crystal & symmetry & functional & result \\
\hline
Pb₄SnSe₅ & I4/mmm, no. 139 & PET-OMat-S (machine-learned potential) & unit-cell volume (Z = 2) 592.2 Å³ \\
Pb2SeTe & P-1 & r2SCAN meta-GGA & unit-cell volume 256.6 Å³; number of formula units Z 2; volume per atom 32.07 Å³ \\